SrYAuTe3 (space group P21/m) was studied in r²SCAN + spin-orbit coupling (remark: The undoped crystal's own electrons and holes change the coefficient by 10 μV/K or more up to 10¹⁸ per cm³ at 600 K and up to 10¹⁹ at 900 K, and the second set's often at heavier doping and lower temperature too. Those values hang on the gap, and on giving electrons and holes the same relaxation time. r2SCAN usually makes a gap too narrow. HSE06 gives these bands a gap of 0.79 eV), where its undoped Seebeck coefficient (third, 300 K) equals 84 μV/K, its undoped Seebeck coefficient (third, 600 K) equals -6 μV/K and its undoped Seebeck coefficient (third, 900 K) equals -39 μV/K.